Calculated properties

formula & symmetry & theory & result \\
\hline
Fe$_{4}$SiAs$_{3}$ & P6$_{3}$/mmc, No. 194 & r2SCAN & cell volume (Z = 2) 231.0 Å³ \\
NaK3ZrSe2S2 & Cmm2 & r2SCAN & cell volume 946.1 Å³; number of formula units Z 2; volume per atom 52.56 Å³ \\
BaPt & P6$_{3}$/mmc, No. 194 & r2SCAN & cell volume 123.9 Å³; number of atoms in the cell 4 \\
KLiTa$_{2}$O$_{6}$ & Fm$\bar{3}$m, No. 225 & r2SCAN+D3(BJ) & cell volume 494.0 Å³; number of formula units Z 4 \\
Pt2Co2GeSi3 & Pm & WC & cell volume 108.9 Å³; number of formula units Z 1; volume per atom 13.61 Å³ \\
LiCrPBr & P3m1, No. 156 & SevenNet-l3i5 (machine-learned potential) & cell volume (Z = 1) 74.89 Å³; volume per atom 18.72 Å³ \\
PtSbP & P213 & HSE06+D3 & cell volume (Z = 4) 216.4 Å³ \\
potassium peroxydicarbonate & R$\bar{3}$c, No. 167 & TM & cell volume (hexagonal axes, 30 atoms) 510.9 Å³ \\
Sc$_{4}$InN$_{3}$ & P6$_{3}$/mmc, No. 194 & r2SCAN & cell volume (Z = 2) 227.0 Å³ \\
SnGeBi$_{4}$Te$_{8}$ & C2/m, No. 12 & GFN1-xTB (tight binding) & cell volume (28 atoms) 793.2 Å³ \\
ST12 germanium & - & PBEsol & cell volume 245.2 Å³; number of atoms in the cell 12 \\
Ta$_{3}$NbMo$_{2}$ & P4/mmm, No. 123 & r2SCAN & cell volume 102.6 Å³; number of formula units Z 1 \\